formula; space group; theory; result
Sr₂O₄C; Amm2; r2SCAN; cell volume V (Z = 2) 211.5 Å³
trirutile-type Ta₂NiO₆; -; r2SCAN; cell volume V (Z = 2) 203.0 Å³
Ge₃₁Si; R-3m; r2SCAN; cell volume V (hexagonal axes, 192 atoms) 4366 Å³
TlKCsSb; Amm2; r²SCAN+rVV10; cell volume V (8 atoms) 351.2 Å³
zinc-blende GaSb; F-43m; PET-MAD-S 1.6 (machine-learned potential); cell volume V (Z = 4) 231.3 Å³
PdPt₂Ta; Pmmn; vdW-DF; "cell volume V 130.8 Å³; number of atoms in the cell 8"
Zn₅PbSe₄Te₂; P3m1; r2SCAN; "cell volume V 324.3 Å³; number of atoms in the cell 12; volume per atom 27.02 Å³"
Sc₃Pd₂Rb₃Se₁₀; Cm; r²SCAN+rVV10; "cell volume V 1022 Å³; number of formula units Z 2"
MoVKF₆; P4/nmm; r²SCAN+U; "cell volume V 282.2 Å³; number of formula units Z 2"
Cd3HgTe4; Pmm2; PET-OMat-S (machine-learned potential); "cell volume V 292.3 Å³; number of formula units Z 1; volume per atom 36.53 Å³"
GaP; P6₃/mmc; PBEsol; cell volume V (Z = 2) 66.57 Å³
AlTe; P6₃/mmc; r²SCAN+rVV10; "cell volume V 250.8 Å³; number of atoms in the cell 8"
Al₂GaIn₅N₈; Pm; MACE-MPA-0 (machine-learned potential); "cell volume V 223.4 Å³; number of formula units Z 1; volume per atom 13.96 Å³"
ordered Cs₀.₅Rb₀.₅Sc₂Hf₃N₆; P2/m; PBEsol; cell volume V (24 atoms) 307.7 Å³
zinc-blende InP; F-43m; PBE+D3; cell volume V (Z = 4) 210.9 Å³
marcasite FeS2; Pnnm; PBEsol; cell volume V (6 atoms) 78.08 Å³
AgLi₂GeO₄; P4/nmm; r2SCAN; "cell volume V 195.5 Å³; number of formula units Z 2"
ZrCuCsS₃; Cmcm; r²SCAN+rVV10; cell volume V (24 atoms) 565.7 Å³
TaHfLuO₆; P2₁/c; HSE06; "cell volume V 448.9 Å³; number of atoms in the cell 36"
AuPt; R-3m; r²SCAN+rVV10; "cell volume V (hexagonal axes) 96.48 Å³; number of formula units Z 3"
Al₂PdLi; Fm-3m; r2SCAN; "cell volume V 223.9 Å³; number of formula units Z 4"
cinnabar-type HgSe; -; PBE+D3(BJ); "cell volume V 155.0 Å³; number of formula units Z 3"
Cu₂AuAsSe₂S₂; Cmm2; PBE; "cell volume V 349.6 Å³; number of atoms in the cell 16"
Al₅NAs₂Bi₂; R3m; PET-OMat-S (machine-learned potential); "cell volume V (hexagonal axes, 30 atoms) 724.6 Å³; volume per atom 24.15 Å³"
InGa2As3; I-4m2; BLYP; cell volume V (12 atoms) 330.6 Å³
TlBa₂O₃F; P4/nmm; SevenNet-l3i5 (machine-learned potential); "cell volume V 268.1 Å³; number of atoms in the cell 14"
BeIrBa; P4/nmm; r²SCAN+rVV10; cell volume V (6 atoms) 130.5 Å³
Ruddlesden-Popper ZrBa₂O₄; -; LDA; cell volume V (14 atoms) 226.3 Å³
ZnRb₂GeSe₄; I-42m; TM; "cell volume V 435.2 Å³; number of formula units Z 2"
In2GaN3; Cm; PBEsol; "cell volume V 336.4 Å³; number of atoms in the cell 24; volume per atom 14.02 Å³"
NiIrCaP₂; I-4m2; r²SCAN+rVV10; "cell volume V 149.2 Å³; number of atoms in the cell 10; volume per atom 14.92 Å³"
AlPS₄; I-4; r2SCAN; "cell volume V (Z = 2) 272.2 Å³; volume per atom 22.68 Å³"